| formula | symmetry | theory | result |
|---|---|---|---|
| CsCrO2 (cesium chromium oxide) | I-42d, No. 122 | r2SCAN | volume of the unit cell (Z = 4) 289.8 Å³ |
| wakefieldite (O4VY) | - | PBEsol | volume of the unit cell (Z = 4) 315.6 Å³ |
| WMo2Tc3Al | P4/mmm | PBEsol | volume of the unit cell (14 atoms) 204.8 Å³ |
| Sr3Al2O6 (strontium aluminum oxide) | R3, No. 146 | r2SCAN | volume of the unit cell (hexagonal axes, 99 atoms) 1526 Å³; volume per atom 15.41 Å³ |
| Ti-Ta-Mo compound TiTaMo4 | Cmmm, No. 65 | EAM (force field) | volume of the unit cell (12 atoms) 194.1 Å³; volume per atom 16.17 Å³ |
| HfTa3O8 (hafnium tantalum oxide) | R-3, No. 148 | PBE | volume of the unit cell (hexagonal axes, 36 atoms) 393.4 Å³ |
| TiNbO4 (titanium niobium oxide) | Cmmm, No. 65 | MACE-MPA-0 (machine-learned potential) | volume of the unit cell (12 atoms) 138.3 Å³ |
| Ta-Cr-Mo compound TaCr2Mo8 | C2/m, No. 12 | SevenNet-l3i5 (machine-learned potential) | volume of the unit cell 338.4 Å³; number of formula units Z 2 |
| CuGa2Ge4O12 | C2, No. 5 | r²SCAN+U+rVV10 | volume of the unit cell 459.4 Å³; number of formula units Z 2 |
| Heusler AlRu2Ti | Fm-3m, No. 225 | HISS | volume of the unit cell (16 atoms) 217.1 Å³ |
| HfZrTiN3 | P3m1 | r2SCAN | volume of the unit cell 66.50 Å³; number of atoms in the cell 6 |
| KRb3Cd2Cl4Br4 | Amm2 | MS1 | volume of the unit cell 956.0 Å³; number of atoms in the cell 28 |
| KYO2 | R-3m | r²SCAN+rVV10 | volume of the unit cell (hexagonal axes, 12 atoms) 190.0 Å³ |
| LuIrO4 (lutetium iridium oxide) | Pnnm, No. 58 | HSE06 | volume of the unit cell 313.0 Å³; number of atoms in the cell 24 |
| ZrWAlC (zirconium tungsten aluminum carbide) | P-6m2, No. 187 | PBE | volume of the unit cell (Z = 2) 121.5 Å³ |
| Rb2(N3)Br | I4/mmm | PBEsol | volume of the unit cell 288.4 Å³; number of atoms in the cell 12; volume per atom 24.03 Å³ |